Computed values

crystal; space group; theory; average volume per atom [A^3/atom]
D022 NbAl3; I4/mmm; r2SCAN; 15.8